Calculated properties

Ba1 Pt1 Sr1 (P3m1, No. 156) by r2SCAN+rVV10 → mean Ba Bader volume 40.4 Å^3, mean Sr Bader volume 38.6 Å^3, mean Pt Bader volume 45.2 Å^3
Ag4 Mg1 Mo2 O24 Te8 (P1, No. 1) by r2SCAN+U → mean Ag Bader volume 18.3 Å^3, mean Mg Bader volume 5.3 Å^3, mean Mo Bader volume 9.8 Å^3, mean Te Bader volume 17.4 Å^3, mean O Bader volume 13.8 Å^3
C<sub>4</sub>H<sub>8</sub>F<sub>4</sub>MoN<sub>2</sub>O<sub>4</sub>Zn (P3<sub>1</sub>21, No. 152) by r2SCAN+rVV10 → mean F Bader volume 14.2 Å^3
Ga6 Sn1 Zn3 (Cmc2<sub>1</sub>, No. 36) by DFT-r2SCAN → mean Zn Bader volume 16.2 Å^3, mean Ga Bader volume 18.8 Å^3, mean Sn Bader volume 25.8 Å^3
YMn2Se4 (Cmcm) by DFT-r2SCAN → mean Y Bader volume 15.3 Å^3, mean Mn Bader volume 11.9 Å^3, mean Se Bader volume 28.7 Å^3
Co1 Hf4 Pd1 (P4/mcc, No. 124) by DFT-r2SCAN → mean Hf Bader volume 17.8 Å^3, mean Co Bader volume 18.8 Å^3, mean Pd Bader volume 21.8 Å^3
Ga1 N2 P1 Ti4 (P-6m2, No. 187) by DFT-r2SCAN → mean Ti Bader volume 9.2 Å^3, mean Ga Bader volume 21.7 Å^3, mean P Bader volume 18.4 Å^3, mean N Bader volume 11.7 Å^3
Ga5 Pt1 Zr1 (P4/mmm, No. 123) by DFT-r2SCAN → mean Zr Bader volume 14.8 Å^3, mean Pt Bader volume 22.4 Å^3, mean Ga Bader volume 16.8 Å^3